DFT results

[r²SCAN+rVV10] amorphous Zn66Si22Ga12 oxide (remark: a learned potential made the glass): phonon entropy at 300 K = 2.45 k_B per atom, ZPVE = 72.6 meV per atom
[r²SCAN+rVV10] C8H8Br2CoN4 (I4_122): lattice vibrational entropy at 50 K = 41 J/(mol K), lattice vibrational entropy at 100 K = 108 J/(mol K), lattice vibrational entropy at 200 K = 216 J/(mol K), lattice vibrational entropy at 298 K = 304 J/(mol K), lattice vibrational entropy at 600 K = 518 J/(mol K), lattice vibrational entropy at 1000 K = 731 J/(mol K)
[DFT (r2SCAN)] BaLa2Sc2O7 (P4_2/mnm): lattice vibrational entropy at 50 K = 22 J/(mol K), lattice vibrational entropy at 100 K = 77 J/(mol K), lattice vibrational entropy at 200 K = 190 J/(mol K), lattice vibrational entropy at 298 K = 282 J/(mol K), lattice vibrational entropy at 600 K = 470 J/(mol K), lattice vibrational entropy at 1000 K = 618 J/(mol K)
[DFT (r2SCAN)] TiFeGa2 (P4/mmm): energy above hull (E_hull) = 15 meV per atom, cohesive energy (E_coh) = 4.12 eV atom⁻¹, density of states at the Fermi level = 0.27 per eV per atom, γ_band = 2.60 mJ/(mol K²), crystal density = 7.04 g/cc
[PBEsol+DMFT] Co3Ni (P-6m2), at 8 GPa: electronic specific-heat coefficient γ = 49.20 mJ/(mol K²)
[DFT-PBEsol] RuBiSe (P2_1/c): min. optical phonon freq. at Γ (imag. as negative) = 69.53 1/cm, mean linear expansion coefficient α at 300 K = 7.582 ppm/°C, Grüneisen coefficient at a temperature of 300 K = 1.487, C_p at 300 K = 71.16 J/(mol K), third-law entropy at 298.15 K = 99.84 J/(mol K)
[PBEsol+DMFT] Sc2IrCo (P4/mmm): electronic specific-heat coefficient γ = 5.792 mJ/(mol K²)
[DFT (r2SCAN)] Ag5Zn2Al5 (C2/m): energy above hull (E_hull) = 47 meV per atom, cohesive energy (E_coh) = 2.93 eV atom⁻¹, density of states at the Fermi level = 0.27 per eV per atom, γ_band = 7.6 mJ/(mol K²), crystal density = 6.93 g/cc